[r2SCAN] CLu3Mg in Pm-3m: volume of the conventional unit cell (5 atoms) = 112.6 Å³
[rSCAN] NaPSeTe in P3m1: unit cell volume = 126.8 Å³, number of formula units Z = 1